Computed values

EuF2 (space group Fm-3m) by r2SCAN => site-resolved spin magnetic moment of Eu 6.78 Bohr magnetons
LiEuPSe4 (space group Ama2, orthorhombic) by r²SCANh => site-resolved spin magnetic moment of Eu 6.91 Bohr magnetons